DFT results

CuCoAlO4 (space group P4122) | HSE06 hybrid DFT | calculated E$_g$ (direct) 2.68 eV